First-principles data

crystal & space group & functional & Al quadrupolar coupling constant C$_{Q}$ (absolute value) [MHz] & highest NQR transition frequency for Al [MHz] \\
\hline
Hf6CoAl2 & P-62m & DFT-r2SCAN & 10.6 & 3.17 \\